Calculated properties

According to derived from HSE06 and from an estimate of the branch point (r2SCAN), MgZnS2 (I-42d) has a shifted BPE referenced to the bottom of the conduction band of -1.626 eV.